Calculated properties

LaVF5 in C2/c; r²SCAN+U; μ_0M 0.30 T
full-Heusler MnCo₂Al, (110) surface plane, 4.0 Å film; DFT (LDA); electronic DOS in a window of about ±0.2 eV centered on the Fermi energy 1.423 states/eV per atom; spin polarisation near the Fermi level -3.26 %; largest local spin magnetic moment μ_spin 3.035 μ_B